Calculated properties

According to r²SCAN+rVV10, Bi4 H2 O1 Sr8 (#139) has a ⟨q_Bader⟩(Sr) of 1.39 e, a ⟨q_Bader⟩(Bi) of -2.00 e, a ⟨q_Bader⟩(O) of -1.55 e and a ⟨q_Bader⟩(H) of -0.79 e.
According to GW (G0W0@r²SCAN), LiH (Fm-3m) has a calculated minimum direct band gap of 5.51 eV, a quasiparticle renormalization factor Z at the VBM of 0.78 and a Z_CBM of 0.82.
According to HSE06, barium disilicide (BaSi2) (#191) has a calculated energy gap of 0.00 eV. In the lab, BaSi2 (phase not stated) shows a band gap of 1.3 eV (indirect, approximate).
At the r2SCAN level, In1 La2 (#62) shows a resistivity–mean free path product along the worst axis of 34.9 ×10⁻¹⁶ Ω m² and a spin polarisation of the current of 28 %.
At the r2SCAN level, tetragonal calcium disilicide shows a density of states at the Fermi level of 0.25 per eV per atom.
At the r²SCAN+U level, Co1 F8 La2 (#12) shows a volume per atom of 15.3 Å^3/atom.
At the HSE06 level, ScZn3AlO6 (R3m) shows a lattice constant a of 3.230 Å, a cell parameter along the c axis of 41.23 Å, a ρ of 4.870 g cm⁻³, a mean nearest-neighbor separation of 1.952 Å, a d_min(O–first shell) of 1.865 Å and a maximum distance from O to its first-shell neighbors of 2.131 Å.
At the r2SCAN level, Si1 W9 (#123) shows a net magnetic moment μ of 0.00 μ_B/atom.
At the MACE-MPA-0 (machine-learned potential) level, Ti6BAs2 (P-62m) shows an elastic modulus C44 of 106.6 GPa, a Poisson's ratio (Voigt–Reuss–Hill average) of 0.279, a longitudinal wave speed c_L in a polycrystal of 7.137 km/s, a transverse sound velocity v_t of the polycrystalline aggregate of 3.954 km/s and an elastic-constant Debye temperature T_D of 533.4 K.
According to r²SCAN+SOC, electrons in cadmium germanium nitride (CdGeN2) (#33) has a Seebeck coefficient (1e+18 cm⁻³ doping, 900 K) of -404 μV/K, a Seebeck coefficient (1e+19 cm⁻³ doping, 900 K) of -216 μV/K and a Seebeck coefficient (1e+20 cm⁻³ doping, 900 K) of -78 μV/K.
According to r2SCAN, Ba2 Ge1 O6 Sc1 (#225) has a site-averaged O spin moment (incl. induced contributions) of 0.17 μ_B.
At the r²SCAN with HSE06 band edges level, a P antisite on the Ga site in ordered Ga0.75Al0.25P (#121) (2a (0, 0, 0), allowed μ_i giving the lowest defect ΔH_f) shows a formation energy for E_F in the middle of the band gap of 1.82 eV.
According to the study of adsorption in the RPA (on RPBE's orbitals and structures), the (101) surface of Cu2 Li1 Pd5 (#139) has a RPA energy of atop CO relative to its most stable non-atop site of 0.18 eV.
According to r2SCAN, TiW2 (P-3m1) has an unscreened Drude ħω_p of 5.46 eV, an unscreened plasma energy (minimum over polarisation directions) of 5.25 eV, a lowest plasmon energy of 15.49 eV, a plasmonic quality factor −ε_1/ε_2 at 633 nm of 0.01, a percentage of solar radiation absorbed by an opaque slab of 39 % and a fraction of daylight transmitted by a 10-nm-thick film of 21 %.
According to r2SCAN, C1 Se1 Ti1 Zr1 (#187) has a volume per atom of 15.0 Å^3/atom.
According to r²SCAN with HSE06 band edges, a Si-for-Al substitution in Al1 Cu1 Hg2 S4 (#82) (optimal growth conditions for forming the defect) has a defect formation energy at the valence band maximum (q = +1) of -0.72 eV and a defect formation energy at the valence band maximum (q = 0) of 0.61 eV.